DFT results

According to r²SCAN, FePd3Pt4 (I4/mmm) has a DOS(EF) (with SOC) of 0.75 per eV per atom.
According to r²SCAN, MgAg2Sb (#139) has a plasma energy of 5.76 eV, an rms band velocity at the Fermi level of 10.2 ×10⁵ m/s, a product of electrical resistivity ρ and carrier mean free path λ of 16.1 ×10⁻¹⁶ Ω m², a minimum plasma frequency of 4.98 eV, a Drude plasma energy (maximum over directions) of 7.06 eV and a ρλ along the most favorable axis of 11.6 ×10⁻¹⁶ Ω m².
According to r²SCAN+D3(BJ), an ultrathin sheet of TaS5 (#11) (1 layer) (remark: doubtful) has a work function φ of 4.93 eV.
According to r²SCAN, HoPd2Sn (#225) has an unscreened Drude plasma frequency ħω_p of 4.59 eV, a lowest bulk plasmon energy of 13.02 eV, a Q_LSP (−ε′/ε″) at 633 nm of 0.45, a solar absorptance of an opaque sample of 43 %, a daylight transmittance of a 10 nm film of 39 % and an average imaginary part of the interband relative permittivity (800–2500 nm) of 29.
At the r²SCAN with HSE06 band edges level, Sm on Bi's site in AgBiSCl2 (Cmcm) (remark: 4f levels left out) shows a (+1/0) thermodynamic transition level above the valence band edge of 0.38 eV and a (+1/0) thermodynamic transition level below the conduction band edge of 1.58 eV.
At the r²SCAN level, Sc4P2SeS (#119) shows a reflectivity at 450 nm of 29 %, a reflectivity at 550 nm of 26 %, a reflectivity at 633 nm of 21 % and a reflectivity at 650 nm of 21 %.
At the GGA-PBEsol level, the (100) surface plane of Na3TaS4 (#121) (15.4 Å film) shows a surface energy of 0.36 J/m².
At the r²SCAN+rVV10 level, Ge5Te4Se (I4/mmm) shows a volume of 25.4 A^3/atom.
At the r²SCAN level, ScHfNiSi2 (C2/m) shows a Sc 3d partial density of states at the Fermi level per eV per Sc atom of 0.45, a Hf 5d partial density of states at the Fermi level per eV per Hf atom of 0.57, a Ni 3d partial density of states at the Fermi level per eV per Ni atom of 0.46 and a Si 3p partial density of states at the Fermi level per eV per Si atom of 0.18.
At the r²SCAN level, Pd6B (#15) shows an incompressibility of 173 GPa.
According to r²SCAN+rVV10, Zr13Te20.3O66.7 glass (remark: a learned potential made the glass) has an average O Born effective charge Z* of -2.24 e, an average Te Born effective charge Z* of 4.04 e and an average Zr Born effective charge Z* of 5.21 e.
According to r²SCAN, Y2MoCrC3 (#8) has a magnetic moment of 0.13 Bohr magnetons per atom.
At the r²SCAN level, TiCo4Al (#216) shows a reflectivity at 450 nm of 59 %, a reflectivity at 550 nm of 56 %, a reflectivity at 633 nm of 62 % and a reflectivity at 650 nm of 63 %.
At the r²SCAN level, MgPtGa (P63/mmc) shows a CIELAB lightness L* of 87, a CIELAB a* of -5, a color parameter b* of 23 and a C* (CIELAB color) of 23.
According to r²SCAN+SOC, Y2CoGe (Amm2) has a mL(Co) with spins along the c direction of 0.092 Bohr magnetons, a mL(Ge) with spins along the c direction of -0.001 Bohr magnetons and a Co orbital moment for magnetization along the a axis of 0.077 Bohr magnetons.
At the r²SCAN level, Rb2YIO6 (#166) shows a volume of 16.2 A^3/atom.